Simulation summary

Mg₆Zn₂Se₅STe₂ (Fmm2) by DFT (PBEsol) -> computed band gap 1.5 eV
Hg₄Cd₂SeTe₅ (Cm), lattice parameters set to Hg₄Zn₂SeTe₅ values by HSE06 hybrid DFT -> computed band gap 0.5 eV
Sm₂Ta₂O₇Cl₂ (C2/m) by DD-r²SCANH (remark: 4f levels left out) -> computed band gap 5.5 eV
Cm₃AsSe₂ (Immm) by HSE06 hybrid DFT -> computed band gap 0.0 eV
Mn₂SnO₄ (Imma) by GW (G₀W₀@HSE06) -> computed band gap 2.3 eV
rhombohedral perovskite LaGaO₃ by HSE06 hybrid DFT -> computed band gap 5.5 eV; vs expt.: LaGaO3 (orthorhombic perovskite, Pnma): band gap = 4.4 eV
C₁₆H₁₃ClINO (P1̄) by HSE06 hybrid DFT -> computed band gap 3.7 eV
Nb2O5 (Pmmn) by rev-vdW-DF2 -> computed band gap 2.2 eV; vs expt.: Nb2O5 (amorphous): band gap = 3.4 eV
La₂SbN (P4/nmm) by HSE06 hybrid DFT -> computed band gap 0.1 eV
(C₂H₁₀N₂)Br₂ (C2/m) by HSE06 hybrid DFT -> computed band gap 5.9 eV
TaCo₃Al₂ (P4/mmm) by r2SCAN meta-GGA -> computed band gap 0.0 eV
Li₃PrSb₂ (P3̄m1) by HSE06 hybrid DFT (remark: 4f levels left out) -> computed band gap 0.1 eV
NbAsS₅ (P1) by r²SCAN+rVV10 -> computed band gap 0.5 eV
ScZr5N6 (C2/m), (010) surface, 4.8 Å film by HSE06 hybrid DFT -> computed band gap 0.0 eV
Bi₄Se₃ (C2/m) by HSE06 hybrid DFT -> computed band gap 0.0 eV
TlHg₂UBr₆ (Fm3̄m) by HSE06 hybrid DFT -> computed band gap 1.6 eV